Calculated properties

S2 Se1 Ta5 [P4/nmm, tetragonal] / r²SCAN+D4 / ΔEf: -0.7 eV per atom
sarabauite CaSb10O10S6 / r²SCAN / ΔEf: -1.2 eV per atom